crystal, space group, method, result
ordered In₀.₅Ga₀.₂₅Al₀.₂₅Sb, "Pm, No. 6", optB88-vdW, volume of the unit cell (8 atoms) 264.2 Å³
Ge₅SiN₈, "R3̄m, No. 166", PET-OMat-S+D3(BJ) (machine-learned potential), volume of the unit cell (hexagonal axes) 407.4 Å³; number of formula units Z 3
α-PbAlO(BO₃), -, LAK, volume of the unit cell (Z = 4) 330.7 Å³
manganese(II) nitride (Mn₃N₂), "P6₃/mmc, No. 194", DFT (PBE), volume of the unit cell 100.6 Å³; number of formula units Z 2
ordered SeIBr₀.₇₅Cl₀.₂₅, "P1, No. 1", HSE06+D3(BJ), volume of the unit cell (12 atoms) 416.6 Å³
inverse perovskite Sr₃PbO, -, SevenNet-l3i5 (machine-learned potential), volume of the unit cell 142.3 Å³; number of atoms in the cell 5
Ru-Ga compound Ru₃Ga, "Fm3̄m, No. 225", DFT (LDA), volume of the unit cell (16 atoms) 213.7 Å³
Ca₂Ni₄Ge₃Si, "P4̄m2, No. 115", DFT (r2SCAN), volume of the unit cell 157.9 Å³; number of formula units Z 1
SnPbGeCSi₈, "P1, No. 1", DFT (PBEsol), volume of the unit cell 245.1 Å³; number of formula units Z 1
LiBS2, I-42d, hybrid DFT (HSE06), volume of the unit cell 233.9 Å³; number of formula units Z 4
Nb-Ru compound Nb₂Ru, "Fmmm, No. 69", OFR2, volume of the unit cell (Z = 4) 195.3 Å³
Ba2Y3S6, C2/m, r2SCAN+rVV10, volume of the unit cell (22 atoms) 603.0 Å³